With r²SCAN, we obtain for Ga1 In4 P1 Sb4 in Cm a volume of the conventional unit cell (20 atoms) of 634.9 Å³ and a volume per atom of 31.74 Å³. With LDA, we obtain for Ge1 Si1 in R3̄m a volume of the conventional unit cell (hexagonal axes) of 247.5 Å³, a number of formula units Z of 6 and a volume per atom of 20.62 Å³. Calculations on chalcopyrite CuAlS2 in I-42d with r2SCAN+rVV10 yield a volume of the conventional unit cell (Z = 4) of 290.9 Å³. With r2SCAN+U+rVV10, we obtain for Cl6 In3 V1 in P2₁/c a volume of the conventional unit cell of 527.6 Å³ and a number of formula units Z of 2. With SevenNet-0 (machine-learned potential), we obtain for Pd3 Si8 Ti1 in Pm3̄m a volume of the conventional unit cell of 201.2 Å³, a number of formula units Z of 1 and a volume per atom of 16.76 Å³. Calculations on La2AsSb in Fd-3m with PET-OMAD-S (machine-learned potential) yield a volume of the conventional unit cell of 2010 Å³ and a number of atoms in the cell of 64. With r²SCAN, we obtain for Al1 Ru1 W2 in I4/mmm a volume of the conventional unit cell (Z = 2) of 118.9 Å³. With GGA-PBE, we obtain for Hf1 O8 Zr3 in I4̄2m a volume of the conventional unit cell of 276.2 Å³ and a number of atoms in the cell of 24. With GGA-PBEsol, we obtain for CaF2 in Fm-3m a volume of the conventional unit cell of 159.7 Å³, a number of formula units Z of 4 and a volume per atom of 13.31 Å³. With r2SCAN+U, we obtain for Fe1 Li4 Ni1 O6 in C2 a volume of the conventional unit cell of 191.8 Å³ and a number of atoms in the cell of 24. With HSE, we obtain for B7NP6 in I-4m2 a volume of the conventional unit cell of 299.8 Å³ and a number of atoms in the cell of 28. Calculations on As1 Nb1 P2 Ta2 in Amm2 with PET-MAD-S 1.6 (machine-learned potential) yield a volume of the conventional unit cell of 196.3 Å³ and a number of formula units Z of 2. With GGA-PBEsol, we obtain for Hg1 P1 Rb1 in P4/nmm a volume of the conventional unit cell (Z = 2) of 163.5 Å³. With r²SCAN, we obtain for Ti2Nb4HgSn in Pmmm a volume of the conventional unit cell (8 atoms) of 145.8 Å³ and a volume per atom of 18.23 Å³. Calculations on In1 K2 Na1 P2 in Ibam with r2SCAN+rVV10 yield a volume of the conventional unit cell of 644.6 Å³ and a number of atoms in the cell of 24. With PBEsol+D3(BJ), we obtain for Al1 Ca1 Sr2 in P4mm a volume of the conventional unit cell (4 atoms) of 142.8 Å³.